cesium lithium sulfate [No. 159] by DFT (r2SCAN) → magnetic moment 0.00 μB per formula unit
PdCo₄Ni [No. 10] by DFT (LDA) (remark: another spin order may be lower) → magnetic moment per formula unit 7.54 μB
CoMnCrSi [No. 216] by DFT (PBEsol) (remark: doubtful) → total spin moment per formula unit 2.01 μB
MnFe4 [Fmmm] by DFT (PBEsol) (remark: other calculations of this phase find no net moment) → total spin moment 9.19 μB per formula unit
Ca₂TeS [No. 166] by DFT (r2SCAN) → total spin moment per formula unit 0.00 μB
InNi₂Gd₂ [No. 127] by DFT (r2SCAN) (remark: another spin order may be lower) → net magnetic moment 14.45 μB per formula unit
ReSc₆O₁₂ [No. 148] by DFT (r2SCAN) (remark: the magnetic order is undecided) → total spin moment per formula unit 0.00 μB
Ir₂Re [No. 194] by r2SCAN+rVV10 → net moment per formula unit 0.00 μB
Ga₃Li₂SbO₈ [No. 166] by DFT (r2SCAN) → magnetic moment 0.00 μB per formula unit
MnHgI₂ [No. 166] by r2SCAN+U+rVV10 → total spin moment 0.00 μB per formula unit
NbTi₂Te₄ [No. 12] by hybrid DFT (HSE06) (remark: another spin order may be lower) → total magnetic moment 3.36 μB/formula unit
PaThSi₂O₈ [No. 119] by DFT (r2SCAN) → net magnetic moment 0.00 μB per formula unit
lithium hexafluorogermanate [No. 225] by hybrid DFT (HSE06) → magnetic moment 0.00 μB per formula unit
CuPaP₂ [No. 156] by DFT (r2SCAN) → net moment per formula unit 0.00 μB
PtFeSr₄O₈ [No. 65] by r2SCAN+U → total spin moment 4.91 μB/formula unit
MgB2C2 [I4/mcm] by hybrid DFT (HSE06) → net magnetic moment 0.00 μB/formula unit
I-Cu2WS4 [I-42m] by HSEsol → M_tot 0.00 μB per formula unit
Ni₂NbHf [No. 12] by DFT (r2SCAN) (remark: the magnetic order is undecided) → net magnetic moment 0.45 μB/formula unit
CuYO₃ [No. 67] by r2SCAN+U → magnetic moment 0.00 μB per formula unit
Fe6PdCuAl8 [R3m] by DFT (r2SCAN) (remark: the magnetic order is undecided) → magnetic moment 0.00 μB/formula unit
La4Bi3 [I-43d] by r2SCAN+rVV10 → total magnetic moment 2.58 μB/formula unit
Al₆Cu₃Ni₂ [No. 164] by DFT (r2SCAN) → magnetic moment per formula unit 0.00 μB
CdMg₃Ba₂As₄ [No. 21] by r2SCAN+rVV10 → net magnetic moment 0.00 μB per formula unit
TcBa₂LiO₆ [No. 225] by vdW-DF-cx → net moment per formula unit 0.00 μB